Mo4Cu [P-1]; HISS; unit-cell volume 73.86 Å³; number of formula units Z 1; volume per atom 14.77 Å³
La2Ni3Pd2Au2 intermetallic [No. 42]; DFT-r2SCAN; volume of the conventional unit cell 636.4 Å³; number of formula units Z 4
PbTiSe3 [Amm2]; DFT-PBEsol; cell volume V 256.1 Å³; number of formula units Z 2
MoTe2O7 [P21/c]; DFT-r2SCAN; unit cell volume (Z = 4) 600.0 Å³; volume per atom 15.00 Å³
Ba4Cu intermetallic [No. 221]; SevenNet-0 (machine-learned potential); volume of the unit cell (Z = 1) 254.9 Å³
Gd2CSe [No. 194]; DFT-PBE; cell volume V 169.3 Å³; number of atoms in the cell 8; volume per atom 21.16 Å³
yttrium indium telluride YInTe2 [No. 160]; r²SCAN+rVV10; unit cell volume (hexagonal axes) 404.2 Å³; number of formula units Z 3
ZrTa2V6 intermetallic [No. 141]; DFT-r2SCAN; unit cell volume (36 atoms) 554.0 Å³